HSE06 hybrid DFT predicts that C substituting for O in monoclinic P₂Te₂O₉ in No. 9 (4a site at (0.07, 0.09, 0.17)) (remark: further charges may be stable) has a double acceptor level (1−/2−) above Ev of 2.72 eV and a double acceptor level (1−/2−) below Ec of 2.35 eV.

HSE06 hybrid DFT predicts that Al substituting for Si in monoclinic Ba₃Ca₂Si₂N₆ in No. 15 has an acceptor level (0/1−) above Ev of 0.44 eV and an acceptor level (0/1−) below Ec of 2.19 eV.

r²SCAN+rVV10 with HSE06 band edges gives a Se vacancy in cubic ordered Mg₀.₇₅Zn₀.₂₅Se in No. 215 (remark: further charges may be stable) a transition level (2+/0) above Ev of 1.77 eV, a transition level (2+/0) below Ec of 1.48 eV, an acceptor level (0/1−) above Ev of 3.17 eV and an acceptor level (0/1−) below Ec of 0.07 eV.

HSE06 hybrid DFT predicts that a Ge vacancy in tetragonal ordered Cd₀.₅Zn₀.₅GeP₂ in No. 82 (Wyck. 2d, x/a = 0, y/b = 0.5, z/c = 0.75) (remark: further charges may be stable) has a transition level (2+/0) above Ev of 0.31 eV, a transition level (2+/0) below Ec of 1.53 eV, a transition level (0/2−) above Ev of 1.69 eV and a transition level (0/2−) below Ec of 0.15 eV.

r²SCAN with HSE06 band edges gives a Mo-on-La antisite defect in triclinic La₃Mo₄O₁₆F in No. 2 (Wyck. 2i, x/a = 0.28, y/b = 0.66, z/c = 0.11) an acceptor level (0/1−) above Ev of 4.37 eV, an acceptor level (0/1−) below Ec of 0.72 eV, a double acceptor level (1−/2−) above Ev of 4.59 eV, a double acceptor level (1−/2−) below Ec of 0.50 eV, a triple acceptor level (2−/3−) above Ev of 4.70 eV and a triple acceptor level (2−/3−) below Ec of 0.39 eV.

r²SCAN+rVV10 with HSE06 band edges predicts that Li substituting for Hg in monoclinic Cu₂HgSnTe₂Se₂ in No. 5 has an acceptor level (0/1−) above Ev of 0.04 eV and an acceptor level (0/1−) below Ec of 0.33 eV.

DD-RSH-CAM gives a Zr-on-Cu antisite defect in rhombohedral Cu₄Zr₇S₁₆ in No. 160 (3a site at (0, 0, 0.29)) (remark: further charges may be stable) a triple donor level (3+/2+) above Ev of 1.25 eV, a triple donor level (3+/2+) below Ec of 0.07 eV, a double donor level (2+/1+) above Ev of 1.29 eV, a double donor level (2+/1+) below Ec of 0.03 eV, a donor level (1+/0) above Ev of 1.32 eV and a donor level (1+/0) below Ec of 0.00 eV.

DD-RSH-CAM predicts that K substituting for Ba in monoclinic BaSc₂Si₃O₁₀ in No. 11 (remark: further charges may be stable) has an acceptor level (0/1−) above Ev of 2.21 eV and an acceptor level (0/1−) below Ec of 6.57 eV.